Simulation summary

According to GGA-PBEsol, a freestanding sheet of SnVSe4 (uniaxially strained by +1% along a shortest lattice vector) has a resulting in-plane strain in the transverse direction of -0.103 %.